r²SCAN gives KVCl3 (P63/mmc) a density of 2.63 g/cm³, an energy above competing phases of -26 meV/atom and a cohesive energy of 3.83 eV/atom. PBEsol gives Mg$_{3}$S$_{2}$ (R32, rhombohedral) a density of 2.210 g/cm³, a mean distance to the nearest neighbour of 2.544 Å, a lattice constant a of 6.082 Å, a lattice constant c of 9.645 Å and a mean distance from the Mg site to its 8 nearest neighbours of 2.968 Å. PBE gives MnOBr (R-3) a density of 4.41 g/cm³ and a cohesive energy of 3.97 eV/atom. r²SCAN gives TiMo (Fd-3m) a density of 7.45 g/cm³, an energy above competing phases of 59 meV/atom, a cohesive energy of 5.22 eV/atom and a states at Fermi level of 1.29 per eV per atom. r²SCAN+rVV10 gives ZrBr$_{2}$Cl$_{2}$ (Cmmm, orthorhombic) a density of 3.71 g/cm³, an energy above competing phases of 64 meV/atom and a cohesive energy of 4.12 eV/atom. r²SCAN gives BeB$_{2}$C$_{2}$ (Pmc2$_{1}$, orthorhombic) a density of 2.29 g/cm³ and a cohesive energy of 6.42 eV/atom. r²SCAN predicts that RhZnPb (Pnma, orthorhombic) has a density of 11.64 g/cm³, a cohesive energy of 3.43 eV/atom and a states at Fermi level of 0.33 per eV per atom. r²SCAN gives ZrTa$_{2}$V$_{6}$ (I4$_{1}$/amd, tetragonal) a density of 9.10 g/cm³, an energy above competing phases of 59 meV/atom, a cohesive energy of 5.55 eV/atom and a states at Fermi level of 1.73 per eV per atom. r²SCAN+U predicts that Cr4Si3F24 (R-3) has a density of 3.56 g/cm³ and an energy above competing phases of 67 meV/atom. r²SCAN gives Li$_{5}$AlO$_{4}$ (P$\bar{4}$m2, tetragonal) a density of 2.26 g/cm³, an energy above competing phases of 44 meV/atom and a cohesive energy of 4.64 eV/atom. Experiment gives Li5AlO4 (phase not stated) a density of 2.22 g/cm³. rev-vdW-DF2 gives Pd$_{2}$TaS$_{4}$ (P4/mmm, tetragonal) a density of 6.25 g/cm³, an energy above competing phases of 276 meV/atom and a states at Fermi level of 0.47 per eV per atom. r²SCAN predicts that TiCoBe$_{2}$ (F$\bar{4}$3m, cubic) (no spin) has a density of 4.92 g/cm³, a cohesive energy of 4.42 eV/atom and a states at Fermi level of 1.02 per eV per atom. r²SCAN predicts that Sc$_{3}$Zr$_{3}$N$_{2}$S$_{4}$ (P3m1, trigonal) has a density of 5.01 g/cm³, a cohesive energy of 6.20 eV/atom and a states at Fermi level of 0.302 per eV per atom. r²SCAN predicts that Sc$_{3}$Ni$_{3}$Ga$_{3}$H$_{2}$ (P$\bar{6}$2m, hexagonal) has a density of 6.10 g/cm³, an energy above competing phases of 0 meV/atom, a cohesive energy of 4.23 eV/atom and a states at Fermi level of 0.57 per eV per atom. r²SCAN predicts that IrSnAs (F$\bar{4}$3m, cubic) has a density of 10.78 g/cm³, an energy above competing phases of 274 meV/atom, a cohesive energy of 4.57 eV/atom and a states at Fermi level of 0.46 per eV per atom. r²SCAN gives AsCl$_{5}$ (P$\bar{4}$3m, cubic) a density of 2.16 g/cm³, an energy above competing phases of 47 meV/atom and a cohesive energy of 2.11 eV/atom. PBEsol gives Mo$_{2}$AsB (P$\bar{6}$m2, hexagonal) a density of 8.701 g/cm³, a mean distance to the nearest neighbour of 2.339 Å, a lattice constant a of 3.082 Å, a lattice constant c of 6.441 Å and a mean distance from the B site to its 6 nearest neighbours of 2.274 Å. PBE gives rock salt InN a density of 8.198 g/cm³, a mean distance to the nearest neighbour of 2.354 Å, a lattice constant a of 4.708 Å and a mean distance from the N site to its 6 nearest neighbours of 2.354 Å. Experiment gives InN (wurtzite, P63mc) a density of 6.88 g/cm³ (300 K). r²SCAN+rVV10 predicts that Na$_{2}$ZnBr$_{4}$ (Pc, monoclinic) has a density of 3.43 g/cm³ and a cohesive energy of 2.81 eV/atom. PBEsol predicts that BaCaMnH7 (P-421m) has a density of 3.71 g/cm³. r²SCAN+rVV10 gives KTaSeF$_{4}$ (Cmc2$_{1}$, orthorhombic) a density of 4.69 g/cm³, an energy above competing phases of 42 meV/atom and a cohesive energy of 5.15 eV/atom. r²SCAN predicts that NaV$_{2}$O$_{4}$ (I4$_{1}$/amd, tetragonal) has a density of 4.06 g/cm³, an energy above competing phases of 95 meV/atom, a cohesive energy of 5.58 eV/atom and a states at Fermi level of 0.25 per eV per atom. r²SCAN+rVV10 predicts that antifluorite K$_{2}$SnCl$_{6}$ has a density of 2.82 g/cm³, an energy above competing phases of 6 meV/atom and a cohesive energy of 3.25 eV/atom. When K2SnCl6 (Fm-3m) is measured, the density is 2.71 g/cm³ (cubic). r²SCAN predicts that Mn$_{3}$Sn (Pm$\bar{3}$m, cubic) has a density of 6.94 g/cm³, a cohesive energy of 3.29 eV/atom and a states at Fermi level of 0.508 per eV per atom. r²SCAN gives YbAuSi (Imm2, orthorhombic) a density of 11.29 g/cm³, an energy above competing phases of -13 meV/atom, a cohesive energy of 4.19 eV/atom and a states at Fermi level of 0.52 per eV per atom. r²SCAN+rVV10 predicts that NaFe$_{3}$O$_{5}$ (C2/m, monoclinic) has a density of 4.65 g/cm³, an energy above competing phases of 44 meV/atom and a cohesive energy of 5.07 eV/atom. r²SCAN gives HfTa$_{4}$C$_{5}$ (I4/m, tetragonal) a density of 14.10 g/cm³, an energy above competing phases of 3 meV/atom, a cohesive energy of 8.41 eV/atom and a states at Fermi level of 0.28 per eV per atom. r²SCAN predicts that TaW$_{3}$SiP (C2, monoclinic) has a density of 15.10 g/cm³, an energy above competing phases of 187 meV/atom, a cohesive energy of 6.89 eV/atom and a states at Fermi level of 0.54 per eV per atom. r²SCAN gives YCo$_{4}$Cu (P$\bar{3}$m1, trigonal) a density of 7.78 g/cm³, an energy above competing phases of 69 meV/atom, a cohesive energy of 4.53 eV/atom and a states at Fermi level of 0.96 per eV per atom. r²SCAN predicts that ZrRu$_{2}$Si$_{2}$ (I4/mmm, tetragonal) has a density of 7.48 g/cm³, an energy above competing phases of 26 meV/atom, a cohesive energy of 6.36 eV/atom and a states at Fermi level of 0.32 per eV per atom. r²SCAN+U gives Ce3U2O10 (R-3m) a density of 8.64 g/cm³, an energy above competing phases of 27 meV/atom and a states at Fermi level of 0.49 per eV per atom. r²SCAN predicts that RbOH (P4mm, tetragonal) has a density of 3.71 g/cm³, an energy above competing phases of 50 meV/atom and a cohesive energy of 3.33 eV/atom. Experimentally, RbOH (P21/m) has a density of 3.203 g/cm³ (284 K).